First-principles data

Within r2SCAN+rVV10, a film of PtF$_4$(100) on InSe(0001) [P6$_3$/mmc], fit 2 is found to have a work of separation of 0.448 J/m2, a shortest distance across the interface of 2.68 Å and an interface dipole barrier of 3.98 eV.